With LDA, we obtain for Pd4Pt3Cu4 [C2/m, monoclinic] an εd of occupied Cu states of -2.34 eV.